Simulation summary

When a (112) slab of tetragonal Sr3SiO5 (I4/mcm) is calculated with r2SCAN, the adsorption energy of intact CH4 (r²SCAN) is -0.21 eV.